[r2SCAN+rVV10] C13H12Br2N4OPb (P-1): average net Bader charge per Pb atom = 1.30 e, average net Bader charge per C atom = 0.33 e, average net Bader charge per O atom = -1.24 e, average net Bader charge per N atom = -1.09 e, average net Bader charge per H atom = 0.12 e, average net Bader charge per Br atom = -0.67 e
[r2SCAN with HSE06 band edges] Au2(Se2O5)(SeO3)2 (C2/c, #15), S replacing O, site 8f at 0.1 0.01 0.5: charge-state transition level (0/2+) referenced to the VBM = 1.25 eV, charge-state transition level (0/2+) under the CBM = 1.73 eV
[r2SCAN] TiPd4Pt3 (Immm, #71): shear modulus μ = 81.1 GPa, elastic modulus (E) = 216 GPa, Poisson ratio (ν) = 0.33, density = 14.7 g/cm^3, modulus of hydrostatic compression = 215 GPa, universal elastic anisotropy (A_U) = 0.56
[r2SCAN+U] ilmenite-type NiMnO3: second-order elastic constant C15 = 0.8 GPa